Task: estimate the r2SCAN+U + spin-orbit coupling result for 2H delafossite CoAgO₂.
Answer: S (undoped, 900 K) -635 μV/K

Task: estimate the r2SCAN + spin-orbit coupling result for yttrium tungsten carbide (YWC₂) (space group Pnma, No. 62) (remark: The undoped crystal's own electrons and holes change the coefficient by 10 μV/K or more up to 10²¹ per cm³ at 300 K, up to 10²¹ at 600 K and up to 10²¹ at 900 K, and the second set's often at heavier doping and lower temperature too. Those values, of which some even have their sign reversed, hang on the overlap, and on giving electrons and holes the same relaxation time. r2SCAN can close a real gap. HSE06 gives these bands no gap).
Answer: undoped c-axis Seebeck coefficient at 300 K -11 μV/K and undoped c-axis Seebeck coefficient at 600 K -23 μV/K

Task: estimate the r2SCAN + spin-orbit coupling result for barium bismuth oxide (Ba₃Bi₂O₆) (space group I4/mmm, No. 139) (remark: The undoped crystal's own electrons and holes change the coefficient by 10 μV/K or more up to 10¹⁸ per cm³ at 600 K and up to 10¹⁹ at 900 K, and the second set's often at heavier doping and lower temperature too. Those values hang on the gap, and on giving electrons and holes the same relaxation time. r2SCAN usually makes a gap too narrow. HSE06 gives these bands a gap of 1.00 eV).
Answer: intrinsic Seebeck coefficient along the a axis at 600 K 233 μV/K, intrinsic Seebeck coefficient along the a axis at 900 K 168 μV/K, undoped c-axis Seebeck coefficient at 600 K -565 μV/K and undoped c-axis Seebeck coefficient at 900 K -338 μV/K

Task: estimate the r2SCAN + spin-orbit coupling result for Sr2Pd3P3 (space group Immm) (remark: The undoped crystal's own electrons and holes change the coefficient by 10 μV/K or more up to 10²¹ per cm³ at 300 K, up to 10²¹ at 600 K and up to 10²¹ at 900 K, and the second set's often at heavier doping and lower temperature too. Those values, of which some even have their sign reversed, hang on the overlap, and on giving electrons and holes the same relaxation time. r2SCAN can close a real gap).
Answer: undoped c-axis Seebeck coefficient at 300 K 24 μV/K, undoped c-axis Seebeck coefficient at 600 K 35 μV/K and undoped c-axis Seebeck coefficient at 900 K 37 μV/K

Task: estimate the r2SCAN + spin-orbit coupling result for HgAg₂GeTe₄ (space group I4̄, No. 82) (remark: The undoped crystal's own electrons and holes change the coefficient by 10 μV/K or more up to 10¹⁹ per cm³ at 300 K, up to 10¹⁹ at 600 K and up to 10²⁰ at 900 K, and the second set's often at heavier doping and lower temperature too. Those values, of which some even have their sign reversed, hang on the gap, and on giving electrons and holes the same relaxation time. r2SCAN usually makes a gap too narrow. HSE06 gives these bands a gap of 0.33 eV).
Answer: intrinsic Seebeck coefficient along the a axis at 300 K -70 μV/K, intrinsic Seebeck coefficient along the a axis at 600 K -78 μV/K, intrinsic Seebeck coefficient along the a axis at 900 K -69 μV/K, undoped c-axis Seebeck coefficient at 300 K -62 μV/K, undoped c-axis Seebeck coefficient at 600 K -51 μV/K and undoped c-axis Seebeck coefficient at 900 K -3 μV/K

Q: What does r2SCAN + spin-orbit coupling give for TiY₄O₄Se₄ (space group C2/m, No. 12) (remark: The undoped crystal's own electrons and holes change the coefficient by 10 μV/K or more up to 10¹⁸ per cm³ at 600 K and up to 10²⁰ at 900 K, and the second set's often at heavier doping and lower temperature too. Those values, of which some even have their sign reversed, hang on the gap, and on giving electrons and holes the same relaxation time. r2SCAN usually makes a gap too narrow. HSE06 gives these bands a gap of 1.18 eV)?
A: The intrinsic thermopower along the third most conductive direction at 900 K is 406 μV/K.

Task: estimate the HSE06 + spin-orbit coupling result for Sc₂GeSe₄ (space group Fd3̄m, No. 227).
Answer: S (undoped, 600 K) 182 μV/K and S (undoped, 900 K) 171 μV/K

Task: estimate the r2SCAN + spin-orbit coupling result for FeAsP (space group P2₁/c, No. 14) (remark: The undoped crystal's own electrons and holes change the coefficient by 10 μV/K or more up to 10¹⁹ per cm³ at 600 K and up to 10²⁰ at 900 K, and the second set's often at heavier doping and lower temperature too. Those values, of which some even have their sign reversed, hang on the gap, and on giving electrons and holes the same relaxation time. r2SCAN usually makes a gap too narrow).
Answer: S (undoped, 300 K) -234 μV/K, S (undoped, 600 K) -186 μV/K and S (undoped, 900 K) -163 μV/K

Task: estimate the r2SCAN + spin-orbit coupling result for K₂SiP₂ (space group Ibam, No. 72).
Answer: intrinsic Seebeck coefficient along the a axis at 900 K -905 μV/K, thermoelectric power of the undoped crystal parallel to the b axis at 900 K -373 μV/K and undoped c-axis Seebeck coefficient at 900 K 14 μV/K

Q: What does r2SCAN + spin-orbit coupling give for scandium iridium carbide (Sc₃IrC₄) (space group C2/m, No. 12) (remark: The undoped crystal's own electrons and holes change the coefficient by 10 μV/K or more up to 10²¹ per cm³ at 300 K, up to 10²¹ at 600 K and up to 10²¹ at 900 K, and the second set's often at heavier doping and lower temperature too. Those values hang on the overlap, and on giving electrons and holes the same relaxation time. r2SCAN can close a real gap)?
A: The intrinsic Seebeck coefficient along the direction of highest electrical conductivity at 300 K is 19 μV/K, the intrinsic Seebeck coefficient along the direction of highest electrical conductivity at 600 K is 22 μV/K, the intrinsic Seebeck coefficient along the direction of highest electrical conductivity at 900 K is 27 μV/K, the thermoelectric power of the undoped crystal along its second-best conducting axis at 300 K is 36 μV/K, the thermoelectric power of the undoped crystal along its second-best conducting axis at 600 K is 10 μV/K and the thermoelectric power of the undoped crystal along its second-best conducting axis at 900 K is -9 μV/K.

Q: What does r2SCAN + spin-orbit coupling give for Mo2Se3S (space group P3m1) (remark: The undoped crystal's own electrons and holes change the coefficient by 10 μV/K or more up to 10¹⁹ per cm³ at 900 K, and the second set's often at heavier doping and lower temperature too. Those values hang on the gap, and on giving electrons and holes the same relaxation time. r2SCAN usually makes a gap too narrow. HSE06 gives these bands a gap of 1.19 eV)?
A: The S (undoped, 600 K) is -152 μV/K and the S (undoped, 900 K) is -102 μV/K.

Q: What does HSE06 + spin-orbit coupling give for barium calcium zinc antimonide (BaCaZnSb₂) (space group Cmc2₁, No. 36)?
A: The S (undoped, 300 K) is -46 μV/K, the S (undoped, 600 K) is -51 μV/K and the S (undoped, 900 K) is -49 μV/K.

Task: estimate the HSE06 + spin-orbit coupling result for barium yttrium gold selenide (BaYAuSe₃) (space group Cmcm, No. 63).
Answer: thermoelectric power of the undoped crystal parallel to the b axis at 900 K -196 μV/K and undoped c-axis Seebeck coefficient at 900 K 429 μV/K

Q: What does r2SCAN + spin-orbit coupling give for K₂GeAs₂ (space group Ibam, No. 72) (remark: The undoped crystal's own electrons and holes change the coefficient by 10 μV/K or more up to 10¹⁸ per cm³ at 900 K, and the second set's often at heavier doping and lower temperature too. Those values hang on the gap, and on giving electrons and holes the same relaxation time. r2SCAN usually makes a gap too narrow. HSE06 gives these bands a gap of 1.58 eV)?
A: The S (undoped, 600 K) is -70 μV/K and the S (undoped, 900 K) is -94 μV/K.

Task: estimate the r2SCAN + spin-orbit coupling result for ordered ZnSiAs₀.₅P₁.₅ (space group C2, No. 5).
Answer: S (undoped, 900 K) -74 μV/K

Task: estimate the r2SCAN + spin-orbit coupling result for ordered Mg₀.₅Hg₀.₅SiP₂ (space group I4̄, No. 82).
Answer: S (undoped, 900 K) -523 μV/K

Q: What does HSE06 + spin-orbit coupling give for Ba₅Sn₃ intermetallic (space group I4/mcm, No. 140)?
A: The S (undoped, 300 K) is 47 μV/K, the S (undoped, 600 K) is 41 μV/K and the S (undoped, 900 K) is 28 μV/K.

Q: What does r2SCAN + spin-orbit coupling give for SrSiP₂ (space group I4̄2d, No. 122)?
A: The intrinsic Seebeck coefficient along the a axis at 900 K is 43 μV/K and the undoped c-axis Seebeck coefficient at 900 K is 414 μV/K.

Q: What does r2SCAN + spin-orbit coupling give for anti-K2NiF4-type Ba₄Sb₂O (remark: The undoped crystal's own electrons and holes change the coefficient by 10 μV/K or more up to 10¹⁸ per cm³ at 900 K, and the second set's often at heavier doping and lower temperature too. Those values hang on the gap, and on giving electrons and holes the same relaxation time. r2SCAN usually makes a gap too narrow. HSE06 gives these bands a gap of 0.95 eV)?
A: The intrinsic Seebeck coefficient along the a axis at 600 K is -101 μV/K, the intrinsic Seebeck coefficient along the a axis at 900 K is -118 μV/K, the undoped c-axis Seebeck coefficient at 600 K is -578 μV/K and the undoped c-axis Seebeck coefficient at 900 K is -424 μV/K.

Task: estimate the HSE06 + spin-orbit coupling result for TeSe₂ (space group R3̄m, No. 166).
Answer: intrinsic Seebeck coefficient along the a axis at 300 K -317 μV/K, intrinsic Seebeck coefficient along the a axis at 600 K -132 μV/K, intrinsic Seebeck coefficient along the a axis at 900 K -80 μV/K, undoped c-axis Seebeck coefficient at 300 K -59 μV/K, undoped c-axis Seebeck coefficient at 600 K -22 μV/K and undoped c-axis Seebeck coefficient at 900 K 20 μV/K

Task: estimate the r2SCAN + spin-orbit coupling result for silver beryllium tin selenide (Ag₂BeSnSe₄) (space group I4̄2m, No. 121) (remark: The undoped crystal's own electrons and holes change the coefficient by 10 μV/K or more up to 10¹⁸ per cm³ at 300 K, up to 10¹⁹ at 600 K and up to 10²⁰ at 900 K, and the second set's often at heavier doping and lower temperature too. Those values, of which some even have their sign reversed, hang on the gap, and on giving electrons and holes the same relaxation time. r2SCAN usually makes a gap too narrow. HSE06 gives these bands a gap of 0.64 eV).
Answer: intrinsic Seebeck coefficient along the a axis at 300 K -213 μV/K, intrinsic Seebeck coefficient along the a axis at 600 K -123 μV/K, intrinsic Seebeck coefficient along the a axis at 900 K -117 μV/K, undoped c-axis Seebeck coefficient at 300 K -70 μV/K, undoped c-axis Seebeck coefficient at 600 K -20 μV/K and undoped c-axis Seebeck coefficient at 900 K 0 μV/K

Task: estimate the HSE06 hybrid DFT result for TmCuPb intermetallic (space group P6₃mc, No. 186).
Answer: intrinsic Seebeck coefficient along the a axis at 300 K -10 μV/K, intrinsic Seebeck coefficient along the a axis at 600 K -19 μV/K, intrinsic Seebeck coefficient along the a axis at 900 K -27 μV/K, undoped c-axis Seebeck coefficient at 300 K -9 μV/K, undoped c-axis Seebeck coefficient at 600 K -17 μV/K and undoped c-axis Seebeck coefficient at 900 K -23 μV/K

Q: What does r2SCAN + spin-orbit coupling give for GaSrAsO (space group P6₃mc, No. 186)?
A: The intrinsic Seebeck coefficient along the a axis at 900 K is -630 μV/K.

Task: estimate the r2SCAN + spin-orbit coupling result for cobalt gold sulfide (CoAuS₂) (space group P6₃/mmc, No. 194) (remark: The undoped crystal's own electrons and holes change the coefficient by 10 μV/K or more up to 10¹⁹ per cm³ at 600 K and up to 10²⁰ at 900 K, and the second set's often at heavier doping and lower temperature too. Those values, of which some even have their sign reversed, hang on the gap, and on giving electrons and holes the same relaxation time. r2SCAN usually makes a gap too narrow. HSE06 gives these bands a gap of 1.17 eV).
Answer: intrinsic Seebeck coefficient along the a axis at 300 K -485 μV/K, intrinsic Seebeck coefficient along the a axis at 600 K -329 μV/K and intrinsic Seebeck coefficient along the a axis at 900 K -245 μV/K

Q: What does HSE06 hybrid DFT give for Sb8Se9S3 (space group P-1)?
A: The S (undoped, 900 K) is -546 μV/K.

Q: What does HSE06 + spin-orbit coupling give for Cu2HgSnS4 (space group Pmn21)?
A: The S (undoped, 600 K) is -480 μV/K and the S (undoped, 900 K) is -316 μV/K.

Q: What does HSE06 + spin-orbit coupling give for chalcopyrite SnZnN₂?
A: The S (undoped, 900 K) is -448 μV/K.

Q: What does HSE06 + spin-orbit coupling give for ordered Sr₃Sb₀.₅P₁.₅ (space group P2₁/m, No. 11)?
A: The intrinsic Seebeck coefficient along the direction of highest electrical conductivity at 900 K is 365 μV/K, the thermoelectric power of the undoped crystal along its second-best conducting axis at 900 K is -812 μV/K and the intrinsic thermopower along the third most conductive direction at 900 K is -828 μV/K.

Q: What does HSE06 + spin-orbit coupling give for InAsSe (space group Pnma, No. 62)?
A: The thermoelectric power of the undoped crystal parallel to the b axis at 600 K is -763 μV/K, the thermoelectric power of the undoped crystal parallel to the b axis at 900 K is -516 μV/K and the undoped c-axis Seebeck coefficient at 900 K is -272 μV/K.

Q: What does HSE06 + spin-orbit coupling give for strontium silver scandium sulfide (SrAgScS₃) (space group P2₁/m, No. 11)?
A: The S (undoped, 900 K) is -281 μV/K.

Task: estimate the r2SCAN + spin-orbit coupling result for yttrium rhodium silicide (YRh₃Si₂) (space group Imma, No. 74) (remark: The undoped crystal's own electrons and holes change the coefficient by 10 μV/K or more up to 10²¹ per cm³ at 300 K, up to 10²¹ at 600 K and up to 10²¹ at 900 K, and the second set's often at heavier doping and lower temperature too. Those values hang on the overlap, and on giving electrons and holes the same relaxation time).
Answer: intrinsic Seebeck coefficient along the a axis at 300 K 13 μV/K, intrinsic Seebeck coefficient along the a axis at 600 K 22 μV/K, intrinsic Seebeck coefficient along the a axis at 900 K 29 μV/K, thermoelectric power of the undoped crystal parallel to the b axis at 300 K 3 μV/K, thermoelectric power of the undoped crystal parallel to the b axis at 600 K -1 μV/K and thermoelectric power of the undoped crystal parallel to the b axis at 900 K -10 μV/K

Task: estimate the HSE06 + spin-orbit coupling result for SrCaZnSb2 (space group Cmc21).
Answer: S (undoped, 600 K) -41 μV/K and S (undoped, 900 K) -47 μV/K